Calculated properties

Task: estimate the DFT-LDA result for rhombohedral BeMgS4Zn2 (R3m).
Answer: hole effective mass mh* harmonically averaged over directions 0.513 m₀

Task: estimate the GGA-PBEsol result for trigonal BaO9Sr2Ti3 (P-3m1) (remark: doubtful).
Answer: hole effective mass mh* harmonically averaged over directions 1.125 m₀

Task: estimate the r2SCAN+rVV10 result for R-Nb2O5 (C2/m) (-1.5% biaxial strain in the (100) plane).
Answer: hole effective mass mh* harmonically averaged over directions 1.875 m₀, E_strained − E_unstrained 4.985 meV per atom and half-trace of the in-plane stress tensor (compression negative) -3.987 GPa

Task: estimate the r²SCAN result for tetragonal CdMgP4Si2 (I-4).
Answer: hole effective mass mh* harmonically averaged over directions 0.373 m₀, G_VRH 40.78 GPa, VRH Young's modulus 105.0 GPa, elastic stiffness constant C11 128.0 GPa and elastic stiffness constant C12 57.82 GPa

Q: What does DFT-LDA give for monoclinic Cd6S4SeTe (Cm) (remark: doubtful: the gap is so narrow that the bands may be inverted)?
A: The hole effective mass mh* harmonically averaged over directions is 0.175 m₀.

Q: What does r²SCAN give for cubic GaLiPtZr (F-43m) (remark: doubtful)?
A: The hole effective mass mh* harmonically averaged over directions is 0.717 m₀.

Task: estimate the GLLB-SC result for orthorhombic SeSr4Te3 (Cmmm) (+2.4% uniaxial strain along [100]).
Answer: hole effective mass mh* harmonically averaged over directions 0.480 m₀

Task: estimate the r²SCAN result for monoclinic AsBa2Bi2Ca2PZn2 (Cm).
Answer: hole effective mass mh* harmonically averaged over directions 0.158 m₀

Task: estimate the GGA-PBEsol result for monoclinic F6SeSr (C2/m) (remark: doubtful).
Answer: hole effective mass mh* harmonically averaged over directions 1.405 m₀

Task: estimate the optB88-vdW result for orthorhombic C2SiTi (Pmn2_1) (remark: doubtful).
Answer: hole effective mass mh* harmonically averaged over directions 1.115 m₀

Q: What does r²SCAN give for In3Sc2N5 (C2/m) (+1% uniaxial strain along [001])?
A: The hole effective mass mh* harmonically averaged over directions is 0.465 m₀, the E_strained − E_unstrained is 1.217 meV per atom and the stress along the uniaxial loading direction (positive for tension) is 3.459 GPa.

Task: estimate the r2SCAN+D3(BJ) result for rhombohedral AsClSe (R3m).
Answer: hole effective mass mh* harmonically averaged over directions 0.802 m₀

Q: What does DFT-LDA give for trigonal CaSb2Sr2 (P-3m1) (remark: doubtful: the gap is so narrow that the bands may be inverted)?
A: The hole effective mass mh* harmonically averaged over directions is 0.246 m₀.

Task: estimate the HSE result for monoclinic CuS2Y (C2/m) (on the lattice of YCuSe2) (remark: doubtful).
Answer: hole effective mass mh* harmonically averaged over directions 0.802 m₀

Q: What does SG4 give for scheelite-type CaMoO4?
A: The hole effective mass mh* harmonically averaged over directions is 2.162 m₀.

Q: What does DFT-LDA give for orthorhombic As2Mg (Pna2_1)?
A: The hole effective mass mh* harmonically averaged over directions is 0.792 m₀.

Task: estimate the DFT-LDA result for cubic Cl6Cs2HgPb (Fm-3m).
Answer: hole effective mass mh* harmonically averaged over directions 0.477 m₀

Task: estimate the HSE result for monoclinic AgBi3Na2S8Zr (C2/m).
Answer: hole effective mass mh* harmonically averaged over directions 0.348 m₀ and energy of mixing ΔE_mix (reference states: Ag3Bi3ZrS8 and Na3Bi3ZrS8, both in space group R-3m) 2.684 meV per atom

Q: What does r²SCAN give for orthorhombic Br4CdNa2 (Cmmm) (-2.25% uniaxial strain along [001]) (remark: doubtful)?
A: The hole effective mass mh* harmonically averaged over directions is 1.613 m₀.

Task: estimate the GGA-PBEsol result for trirutile MgO6Ta2 (-4.5% biaxial strain in the (001) plane, other dimensions held).
Answer: hole effective mass mh* harmonically averaged over directions 1.700 m₀, E_strained − E_unstrained 67.11 meV per atom and half-trace of the in-plane stress tensor (compression negative) -23.31 GPa

Q: What does GGA-PBEsol give for trigonal Br2ClCs3 (P-3m1) (remark: doubtful)?
A: The hole effective mass mh* harmonically averaged over directions is 1.866 m₀.

Q: What does DFT-LDA give for monoclinic C2N4O4S3 (C2/c) (at 3 GPa)?
A: The hole effective mass mh* harmonically averaged over directions is 1.679 m₀.

Q: What does HSE06+D3(BJ) give for SiSTe (P21/c)?
A: The hole effective mass mh* harmonically averaged over directions is 1.155 m₀.

Q: What does r2SCAN+rVV10 give for monoclinic Pb5SnTe6 (C2/m)?
A: The hole effective mass mh* harmonically averaged over directions is 0.103 m₀.